Simulation summary

At the PET-OMat-S (machine-learned potential) level, MoMnH [P3m1] shows a unit cell volume (Z = 1) of 28.83 Å³.
At the DFT-LDA level, NiAs-type MgTe [P63/mmc] shows a unit cell volume of 100.5 Å³ and a number of formula units Z of 2.
According to DFT (r2SCAN), Zn₆VTi [P4/mmm] has a unit cell volume of 112.3 Å³, a number of atoms in the cell of 8 and a volume per atom of 14.03 Å³.
According to DFT (r2SCAN), Ga₂ZnCuLa [I4̄m2] has a unit-cell volume (10 atoms) of 189.3 Å³.